DFT results

Compound	Space group	Case	Functional	Remark	Result
Mg2TeS	P3m1	Te vacancy	r2SCAN+rVV10 with HSE06 band edges	further charges may be stable	double donor level (2+/1+) above Ev 0.72 eV; double donor level (2+/1+) below Ec 1.67 eV; donor level (1+/0) above Ev 0.99 eV; donor ionization energy (1+/0) 1.41 eV
La2GaN3	C2/c, No. 15	magnesium dopant on a gallium site	DD-RSH-CAM	further charges may be stable	acceptor ionization energy (0/1-) 0.39 eV; acceptor level (0/1-) below Ec 2.33 eV
CuGaSeS	I212121, No. 24	praseodymium dopant on a copper site	r2SCAN with HSE06 band edges	further charges may be stable; 4f levels left out	transition level (2+/0) above Ev 1.29 eV; transition level (2+/0) below Ec 0.45 eV
rutile germanium dioxide	-	gallium dopant on a germanium site	HSE06	-	acceptor ionization energy (0/1-) 0.23 eV; acceptor level (0/1-) below Ec 3.51 eV
antimony trisulfide (Sb2S3)	P-1, No. 2	sulfur vacancy, site 2i at 0.28 0.43 0.61	HSE06	further charges may be stable; From another starting structure this defect rearranged the whole cell, so a lower form exists, its energies are upper limits, and its levels may be wrong	transition level (2+/0) above Ev 0.55 eV; transition level (2+/0) below Ec 1.89 eV; transition level (0/2-) above Ev 2.42 eV; transition level (0/2-) below Ec 0.02 eV
BaSiN2	Cmce	Fe on Si's site	r2SCAN with HSE06 band edges	-	double acceptor level (1-/2-) above Ev 2.99 eV; double acceptor level (1-/2-) below Ec 1.13 eV
gahnite (zinc aluminate)	-	interstitial aluminum	DD-RSH-CAM	further charges may be stable	transition level (3+/1+) above Ev 6.19 eV; transition level (3+/1+) below Ec 1.72 eV; donor level (1+/0) above Ev 7.84 eV; donor ionization energy (1+/0) 0.07 eV
monoclinic hafnium oxide	-	complex formed by a nitrogen dopant on an oxygen site and a fluorine interstitial defect	HSE06	N_O–F_i(+4) can rearrange into a lower defect; the host may rearrange around N_O–F_i(+4); N_O–F_i(+3) can rearrange into a lower defect; the host may rearrange around N_O–F_i(+3); N_O–F_i can rearrange into a lower defect	transition level (4+/3+) above Ev 1.00 eV; transition level (4+/3+) below Ec 4.68 eV
barylite-1O (BaBe2Si2O7)	-	barium vacancy	r2SCAN with HSE06 band edges	-	double acceptor level (1-/2-) above Ev 2.29 eV; double acceptor level (1-/2-) below Ec 5.34 eV
HgCd2S3	Cc, No. 9	nitrogen dopant on a sulfur site, site 4a at 0.37 0.25 0.63	r2SCAN+rVV10 with HSE06 band edges	-	triple donor level (3+/2+) above Ev 0.28 eV; triple donor level (3+/2+) below Ec 1.24 eV
GeSb4S7	P21/m, No. 11	nickel dopant on a germanium site	r2SCAN+rVV10 with HSE06 band edges	further charges may be stable	donor level (1+/0) above Ev 0.01 eV; donor ionization energy (1+/0) 1.62 eV; acceptor ionization energy (0/1-) 1.02 eV; acceptor level (0/1-) below Ec 0.61 eV; double acceptor level (1-/2-) above Ev 1.20 eV; double acceptor level (1-/2-) below Ec 0.43 eV
double perovskite Sr2DyNbO6	-	strontium-on-dysprosium antisite	DD-RSH-CAM	further charges may be stable; 4f levels left out	transition level (1+/1-) above Ev 1.80 eV; transition level (1+/1-) below Ec 4.37 eV